Calculated properties

Bi₄Sb₂Te₉ [C2/m], two-dimensional (2D) nanosheet, 1 layer; PET-OMAD-S+D3(BJ) (machine-learned potential); cleaving energy 0.74 J/m^2
Rh₂CdGe [I4/mmm]; DFT (r2SCAN); calculated density 10.79 g cm⁻³; atomization energy per atom 4.22 eV per atom; electronic DOS g(E_F) 0.51 per eV per atom